{"formula": "Ni₂AgI₆", "sg": "P3̄1m", "xc": "r2SCAN+U+rVV10", "formation energy [eV atom⁻¹]": -0.2}
{"formula": "Sm2Tc3Si4", "sg": "P21/c", "xc": "r²SCAN", "remark": "4f moments left out", "net magnetic moment μ [μ_B/atom]": 0.0}
{"formula": "MnNiS₄", "sg": "C2/m", "case": "T/K = 300", "xc": "r2SCAN+rVV10", "κ-weighted median phonon group velocity for transport along the most conductive direction [km s⁻¹]": 2.9, "median lifetime of phonons carrying heat along the best-conducting direction [ps]": 20}
{"formula": "MoGa₃Zn₂O₈", "sg": "P4₃22", "xc": "HSE", "calculated minimum direct band gap [eV]": 2.03, "crystallographic density D_x [g/cm3]": 6.28, "energy above the convex hull of competing phases [meV/atom]": 25}
{"formula": "FrSeH", "sg": "I4/m", "xc": "r2SCAN+rVV10", "mean Bader charge on francium atoms [e]": 0.80, "mean Bader charge on hydrogen atoms [e]": -0.12, "mean Bader charge on selenium atoms [e]": -0.68}
{"formula": "cubic SrMg(110)/tetragonal LiOH(001)", "xc": "r2SCAN+rVV10", "closest atomic contact across the interface [Å]": 2.61, "potential step due to the interface dipole [eV]": 2.40}
{"formula": "Mg₂SiO₄", "sg": "Fd3̄m", "xc": "r2SCAN+D4", "lowest q = 0 optical phonon frequency ν_opt (minus sign if imaginary) [cm⁻¹]": 212.1, "direction-averaged optical dielectric constant": 2.898, "orientationally averaged refractive index in the long-wavelength limit": 1.702, "birefringence Δn (n_e − n_o)": 0.000, "observed": "Mg2SiO4 (forsterite): refractive index 1.67 (at 589 nm, single value for birefringent crystal); Mg2SiO4 (forsterite, Pnma): size of the birefringence 0.035 (at 589 nm, gamma minus alpha)"}
{"formula": "Nb₄Hf", "sg": "R3̄m", "xc": "HSE", "remark": "without LO-TO splitting", "ω_max(Γ) [cm⁻¹]": 170}
{"formula": "In₄Ir₂La₃", "sg": "P6̄", "xc": "r²SCAN", "C11 [GPa]": 114, "C12 [GPa]": 51.3, "C13 [GPa]": 73.9, "C33 [GPa]": 114, "C44 [GPa]": 42.9}
{"formula": "MgZn2Se3", "sg": "P-4m2", "xc": "r2SCAN+D3(BJ)", "CBM effective mass [m_0]": 0.16}
{"formula": "amorphous O₆₃.₆₄La₁₈.₁₈Si₁₈.₁₈", "case": "Fe_Si center, average over sites", "xc": "r²SCAN", "remark": "the same calculation in HSE06 failed its lab check; a learned potential made the glass", "(0/1-) defect level above the top of the valence band [eV]": 1.35, "(1-/2-) defect level above the top of the valence band [eV]": 3.28, "(2-/3-) defect level above the top of the valence band [eV]": 4.37, "(1+/1-) defect level above the top of the valence band [eV]": 0.93}
{"formula": "Sc3WN5", "sg": "C2/m", "xc": "r²SCAN", "crystallographic density D_x [g/cm3]": 5.86, "cohesive energy E_c [eV atom⁻¹]": 6.47}
{"formula": "MnCoLi₂Cl₆", "sg": "R3", "xc": "r2SCAN+U", "distance to the convex hull [meV/atom]": 29, "crystallographic density D_x [g/cm3]": 2.86}
{"formula": "Y₂BaF₈", "sg": "P4/mmm", "xc": "r²SCAN", "CBM effective mass [m_0]": 0.81}
{"formula": "WIn₆O₁₂", "sg": "R3̄", "case": "W_In center", "xc": "r2SCAN with HSE06 band edges", "remark": "further charges may be stable", "ZPL position for hole capture by a center of charge +2 [eV]": 2.88, "reorganisation energy λ for hole capture by a centre of charge +2 [eV]": 0.92, "average phonon energy for hole capture in charge state +2 [meV]": 65, "free-to-bound emission peak (radiative hole capture, initial q = +2) [eV]": 1.96, "emission bandwidth at 300 K for hole capture by a center of charge +2 [eV]": 0.62}
{"formula": "Pd₅Mg₂As₂", "sg": "P4/mmm", "xc": "r²SCAN", "worst-axis ρ_0λ [×10⁻¹⁶ Ω m²]": 23.1}
{"formula": "C16H15ClN2O2S", "sg": "P-1", "xc": "r2SCAN+rVV10", "calculated electronic band gap [eV]": 3.4}
{"formula": "GaAlFe₆Ge₄", "sg": "Immm", "xc": "GGA-PBEsol", "DOS within ~0.4 eV of E_F [states/eV per atom]": 0.627, "spin polarization near the Fermi level [%]": -54.94, "Hill shear modulus [GPa]": 90.48, "VRH-averaged elastic modulus E [GPa]": 229.0, "largest normal-mode wavenumber at the simulation cell's Brillouin-zone center [cm⁻¹]": 381.6, "max. atomic spin moment m_s [μ_B]": 1.565}
{"formula": "Rb2ThSnTe4", "sg": "P2/m", "xc": "r2SCAN with spin–orbit coupling", "spin-orbit-induced spin splitting in the valence band [meV]": 0.00, "valence-band linear Rashba/Dresselhaus spin-splitting coefficient [eV Å]": 0.00, "spin-splitting energy ΔE (CB) [meV]": 0.00, "linear spin-splitting coefficient of the conduction band [eV Å]": 0.00}
{"formula": "Co₆₉Ta₁₉Mn₁₂ glass (at.%)", "xc": "r²SCAN", "remark": "a learned potential made the glass", "dens. [g/cm3]": 10.824, "mean coordination number": 12.56, "average nearest-neighbor bond length [Å]": 2.615, "energy of formation from the elements [eV atom⁻¹]": 0.046}
{"formula": "CdHg2BeS4", "sg": "Cm", "xc": "MACE-MPA-0 (machine-learned potential)", "bulk modulus K [GPa]": 54}
{"formula": "MoTi₅", "sg": "P1̄", "xc": "r²SCAN", "C24 [GPa]": -0.5, "C25 [GPa]": 0.9, "C26 [GPa]": -2.7, "C34 [GPa]": 3.1, "C35 [GPa]": -4.3, "C36 [GPa]": 1.5}
{"formula": "Ti12SnSb3", "sg": "Pmmm", "xc": "r²SCAN", "principal component of the electric field gradient at the tin site [×10²¹ V/m²]": -0.13, "Sn-site field-gradient asymmetry parameter": 0.36}
{"formula": "Ag₂ZnC₂O₆", "sg": "R3̄", "case": "Mg_Zn center", "xc": "r2SCAN, against HSE06's band edges", "donor level below the CBM [eV]": 2.47, "deepest defect transition level, from the nearer of the VBM and CBM [eV]": 0.66}